Computed values

Ge2Bi2Se5, sheet, +1% biaxial strain in its plane by PBEsol → hole eff. mass (directional harmonic avg.) 0.776 m0, energy difference ΔE with respect to the unstrained lattice 1.326 meV/atom, mean in-plane stress (σ_xx + σ_yy)/2 (negative in compression) 1.540 N/m
TlP2IO8 in C2/m by r2SCAN → average electron effective mass 1.10 m0
AuNpO5 in C2/m by r2SCAN → average electron effective mass 15.00 m0
K2Pt(CN)6 (potassium hexacyanoplatinate(IV)) in P-31m by r2SCAN → formation energy per atom 0.0 eV per atom
C14H12CuN6O2S2 in P-1 by r²SCAN+rVV10 → depth of the other spin channel's band edge below the valence band maximum 0.20 eV, E_CBM(opposite spin) − E_CBM 0.58 eV
2H-WSe2 in P63/mmc, Br on Se's site by r²SCAN+rVV10 with HSE06 band edges → number of unpaired electrons in the +1 charge state 0.00, number of unpaired electrons in the 0 charge state 1
Rb3CuO2 in P21/c, conduction-band electrons by r²SCAN + spin-orbit coupling → Seebeck coefficient α for a doping density of 1e+18/cm³ at 900 K -602 μV K⁻¹, Seebeck coefficient α for a doping density of 1e+19/cm³ at 900 K -404 μV K⁻¹, Seebeck coefficient α for a doping density of 1e+20/cm³ at 900 K -214 μV K⁻¹, Seebeck coefficient α for a doping density of 1e+21/cm³ at 900 K -53 μV K⁻¹
ThAu in Cmcm by r2SCAN → site-projected magnetic moment of Th 0.16 μB
film of cubic VN(100) on tetragonal SnO(001) by r²SCAN+rVV10 (remark: this method failed a lab check: work of separation) → ideal work of separation (W_sep) 0.39 J/m²
MnPaI6 in C2/m by r²SCAN+U+rVV10 → magnetic moment 0.8 μB per atom
antiperovskite Ba3SnO in Pm-3m by HSE06 → calculated band gap E_g 0.0 eV
RhPd2Cu9 in P4/mmm by r2SCAN → unscreened Drude plasma energy 5.75 eV, lowest principal unscreened plasma frequency 5.66 eV, −ε′/ε″ (633 nm) 0.51, solar absorptance at zero transmittance 33 %, T_vis of a 10 nm film 26 %, spectral width of the hyperbolic regime 0.00 eV